DFT results

1. ScSeS in P-1, holes: HSE06 + SOC S (300 K, doping 1e+18 cm⁻³) 541 μV/K, S (300 K, doping 1e+19 cm⁻³) 345 μV/K, S (300 K, doping 1e+20 cm⁻³) 161 μV/K, S (300 K, doping 1e+21 cm⁻³) 45 μV/K
2. Rb2TeSe2 in Cmc2_1, negative charge carriers (e⁻): HSE06 + SOC S (300 K, doping 1e+18 cm⁻³) -508 μV/K, S (300 K, doping 1e+19 cm⁻³) -311 μV/K, S (300 K, doping 1e+20 cm⁻³) -124 μV/K, S (300 K, doping 1e+21 cm⁻³) -19 μV/K
3. hexagonal Rb3Bi in P63/mmc, electrons: r2SCAN + SOC (remark: The undoped crystal's own electrons and holes change the coefficient by 10 μV/K or more up to 10¹⁸ per cm³ at 300 K, up to 10¹⁹ at 600 K and up to 10¹⁹ at 900 K, and the second set's often at heavier doping and lower temperature too. Those values hang on the overlap, and on giving electrons and holes the same relaxation time. r2SCAN can close a real gap. HSE06 gives these bands no gap) S (300 K, doping 1e+18 cm⁻³) -53 μV/K, S (300 K, doping 1e+19 cm⁻³) -57 μV/K, S (300 K, doping 1e+20 cm⁻³) -25 μV/K
4. CsTbS2 in P6_3/mmc, holes: r2SCAN + SOC S (300 K, doping 1e+18 cm⁻³) 578 μV/K, S (300 K, doping 1e+19 cm⁻³) 381 μV/K, S (300 K, doping 1e+20 cm⁻³) 192 μV/K, S (300 K, doping 1e+21 cm⁻³) 66 μV/K